Calculated properties

AlGa₂Sc (space group P4/mmm) by DFT (r2SCAN) → colour CIELAB (L*) 86, colour CIELAB (a*) -3, colour CIELAB (b*) -1, colour CIELAB (C*) 4
RhSbTb (space group Pnma) by DFT (r2SCAN) → colour CIELAB (L*) 70, colour CIELAB (a*) 1, colour CIELAB (b*) 0.00, colour CIELAB (C*) 1
Al₂PdZr (space group Pnma) by DFT (r2SCAN) → colour CIELAB (L*) 80, colour CIELAB (a*) 1, colour CIELAB (b*) 3, colour CIELAB (C*) 3
LaSbSn₂ (space group P4/mmm) by r2SCAN+rVV10 → colour CIELAB (L*) 85, colour CIELAB (a*) 0.00, colour CIELAB (b*) 3, colour CIELAB (C*) 3
CTi₂ZnZr (space group P4/mmm) by DFT (r2SCAN) → colour CIELAB (L*) 77, colour CIELAB (a*) -3, colour CIELAB (b*) 1, colour CIELAB (C*) 4
ordered YTe₀.₅Se₀.₅ (space group P6₃/mmc) by r2SCAN+rVV10 → colour CIELAB (L*) 75, colour CIELAB (a*) -2, colour CIELAB (b*) 21, colour CIELAB (C*) 21
N₅Sc₄Ti (space group I4/mmm) by DFT (r2SCAN) → colour CIELAB (L*) 58, colour CIELAB (a*) -6, colour CIELAB (b*) -5, colour CIELAB (C*) 8
Pt₂Se₃Zn (space group P3̄m1) by DFT (r2SCAN) → colour CIELAB (L*) 75, colour CIELAB (a*) 0.00, colour CIELAB (b*) -2, colour CIELAB (C*) 2
Al₂DySi₂ (space group P3̄m1) by DFT (r2SCAN) → colour CIELAB (L*) 73, colour CIELAB (a*) 0.00, colour CIELAB (b*) -2, colour CIELAB (C*) 2
CoMgSi (space group Pnma) by DFT (r2SCAN) → colour CIELAB (L*) 76, colour CIELAB (a*) -1, colour CIELAB (b*) -1, colour CIELAB (C*) 1
NbNi₅ (space group F4̄3m) by DFT (r2SCAN) → colour CIELAB (L*) 82, colour CIELAB (a*) 0.00, colour CIELAB (b*) -2, colour CIELAB (C*) 2
Ca2MgIn2 (space group C2/m) by DFT (r2SCAN) → colour CIELAB (L*) 82, colour CIELAB (a*) -2, colour CIELAB (b*) 10, colour CIELAB (C*) 11
Ni2TaAl (space group P63/mmc) by DFT (r2SCAN) → colour CIELAB (L*) 78, colour CIELAB (a*) -5, colour CIELAB (b*) -1, colour CIELAB (C*) 5
CuPdPtTa (space group I4̄m2) by DFT (r2SCAN) → colour CIELAB (L*) 77, colour CIELAB (a*) -2, colour CIELAB (b*) -1, colour CIELAB (C*) 3
CuPt₁₄W (space group P4/mmm) by DFT (r2SCAN) → colour CIELAB (L*) 89, colour CIELAB (a*) 0.00, colour CIELAB (b*) 3, colour CIELAB (C*) 3
Ca₂Pd₂Sn (space group Immm) by DFT (r2SCAN) → colour CIELAB (L*) 78, colour CIELAB (a*) 2, colour CIELAB (b*) 8, colour CIELAB (C*) 8
Ba₂Bi₂O₅ (space group P4/mmm) by DFT (r2SCAN) → colour CIELAB (L*) 54, colour CIELAB (a*) 3, colour CIELAB (b*) 0.00, colour CIELAB (C*) 3
AsSiTe₂Zr₂ (space group P4̄m2) by r2SCAN+rVV10 → colour CIELAB (L*) 71, colour CIELAB (a*) 0.00, colour CIELAB (b*) -3, colour CIELAB (C*) 3
ZrPd14Au (space group P4/mmm) by DFT (r2SCAN) → colour CIELAB (L*) 83, colour CIELAB (a*) 3, colour CIELAB (b*) 4, colour CIELAB (C*) 5
Au₃Cu₄Ga₄ (space group P1) by DFT (r2SCAN) → colour CIELAB (L*) 89, colour CIELAB (a*) 2, colour CIELAB (b*) 12, colour CIELAB (C*) 12
C₂InTi₄ (space group R3̄m) by DFT (r2SCAN) → colour CIELAB (L*) 74, colour CIELAB (a*) 2, colour CIELAB (b*) 1, colour CIELAB (C*) 3
GaLa₄Rh₃ (space group Pmm2) by DFT (r2SCAN) → colour CIELAB (L*) 79, colour CIELAB (a*) 0.00, colour CIELAB (b*) 3, colour CIELAB (C*) 3
As₂InPd₇ (space group I4/mmm) by DFT (r2SCAN) → colour CIELAB (L*) 81, colour CIELAB (a*) 1, colour CIELAB (b*) 6, colour CIELAB (C*) 6
AlHfRuSc (space group P4mm) by DFT (r2SCAN) → colour CIELAB (L*) 80, colour CIELAB (a*) -1, colour CIELAB (b*) 1, colour CIELAB (C*) 1